| compound | symmetry | theory | mean intraband plasma frequency [eV] |
|---|---|---|---|
| BaRhH2 | P4/mmm | r2SCAN+rVV10, from the Fermi surface | 5.08 |
| cubic InY₃C | Pm3̄m | r2SCAN, from the Fermi surface | 0.72 |
| cubic WNaO₃ | - | PBEsol, from the Fermi surface | 5.41 |
| tetragonal Ni₄Y₃B₄C₃ | I4/mmm | r2SCAN+rVV10, from the Fermi surface | 3.20 |
| Chevrel phase Mo₆InSe₈ | R3̄ | r2SCAN, from the Fermi surface | 1.40 |
| orthorhombic NiNa₃Ge₃ | Cmcm | r2SCAN+rVV10, from the Fermi surface | 2.74 |
| MnRuP | P-62m | r2SCAN, from the Fermi surface | 3.03 |
| orthorhombic PdBaP₂ | Cmcm | r2SCAN, from the Fermi surface | 2.02 |
| orthorhombic ZrSb | Cmcm | r2SCAN+rVV10, from the Fermi surface | 2.03 |
| orthorhombic Pd₈Ca₂B₂H | Cmmm | r2SCAN+rVV10, from the Fermi surface | 4.11 |
| tetragonal Ca₂Ba₃Ge₃ | I4̄2m | r2SCAN, from the Fermi surface | 1.83 |
| monoclinic Al₇Cu₇Pt₂ | C2/m | r2SCAN, from the Fermi surface | 4.68 |